Computed values

[DFT-r2SCAN] AuPd3In2 (space group Amm2): cell volume V (12 atoms) = 204.0 Å³, volume per atom = 17.00 Å³
[DFT-PBE] HfNbCN (space group P3m1): cell volume V = 46.19 Å³, number of formula units Z = 1, volume per atom = 11.55 Å³
[DFT-PBE] CoZn3 (space group #136): cell volume V (Z = 4) = 249.6 Å³
[r2SCAN+U] FeVO3 (space group R-3): cell volume V (hexagonal axes) = 304.2 Å³, number of formula units Z = 6
[DFT (LDA)] CsZnI3 (space group #36): cell volume V = 788.0 Å³, number of formula units Z = 4
[optB86b-vdW] Mg2CdZn2Se5 (space group #119): cell volume V = 510.9 Å³, number of formula units Z = 2
[DFT-PBEsol] wurtzite GaN (space group #186): cell volume V (4 atoms) = 45.49 Å³
[r2SCAN+U] 6H-BaFeO3 (space group #194): cell volume V (Z = 6) = 385.2 Å³, volume per atom = 12.84 Å³
[r2SCAN+rVV10] BiScO4 (space group #13): cell volume V (12 atoms) = 150.0 Å³
[PET-MAD-S 1.6 (machine-learned potential)] MgHfZrAg (space group P4mm): cell volume V (Z = 1) = 83.46 Å³
[HSEsol] MnNbGaC (space group P-6m2): cell volume V (Z = 2) = 105.4 Å³, volume per atom = 13.18 Å³
[DFT-r2SCAN] Rh2Zn2H (space group Cmce): cell volume V = 227.4 Å³, number of atoms in the cell = 20
[DFT-r2SCAN] NaTi2O4 (space group #119): cell volume V (Z = 2) = 153.2 Å³, volume per atom = 10.94 Å³
[optB86b-vdW] BiHgF3 (space group #160): cell volume V (hexagonal axes, Z = 3) = 287.1 Å³
[DFT-r2SCAN] Sr2MgAsPO8 (space group #160): cell volume V (hexagonal axes, Z = 3) = 491.5 Å³, volume per atom = 12.60 Å³
[PET-OMAD-S (machine-learned potential)] Sc5YN6 (space group #47): cell volume V = 140.2 Å³, number of atoms in the cell = 12